DFT results

BiNi₂LaC (Cmcm) was studied in DFT (r2SCAN), where its unit cell volume equals 361.1 Å³ and its number of atoms in the cell equals 20. Within hybrid DFT (HSE06), ordered Cd₀.₂Zn₀.₈O (C2/m) is found to have a unit-cell volume (20 atoms) of 208.8 Å³ and a volume per atom of 10.44 Å³. Within MACE-MPA-0 (machine-learned potential), tetragonal perovskite TiPbO₃ is found to have a unit cell volume of 72.18 Å³, a number of formula units Z of 1 and a volume per atom of 14.44 Å³. Within DFT (r2SCAN), Cu₂NaSbS₄ (I4̄2m) is found to have a cell volume of 346.4 Å³ and a number of formula units Z of 2. Within DFT (r2SCAN), B3 BeS is found to have a volume of the unit cell of 115.4 Å³, a number of atoms in the cell of 8 and a volume per atom of 14.43 Å³. WCa₃O₆ (C2/m) was studied in DFT (r2SCAN), where its unit cell volume equals 261.6 Å³ and its number of atoms in the cell equals 20. Within DFT (r2SCAN), V₂Y₂Si₂C (C2/m) is found to have a conventional cell volume (Z = 2) of 237.7 Å³. Sc₃SiC (Pm3̄m) was studied in DFT (LDA), where its volume of the conventional unit cell (Z = 1) equals 82.22 Å³. Within DFT (r2SCAN), Ta2WMo (P4/mmm) is found to have a volume of the unit cell of 66.80 Å³ and a number of formula units Z of 1. SnCaSe₂ (R3̄m) was studied in BEEF-vdW, where its unit-cell volume (hexagonal axes) equals 340.8 Å³, its number of formula units Z equals 3 and its volume per atom equals 28.40 Å³. PdNi₂Co (P4/mmm) was studied in DFT (r2SCAN), where its unit-cell volume equals 47.68 Å³, its number of formula units Z equals 1 and its volume per atom equals 11.92 Å³. Within DFT (r2SCAN), Al2Cu (P-3m1) is found to have a unit cell volume (Z = 1) of 42.78 Å³ and a volume per atom of 14.26 Å³.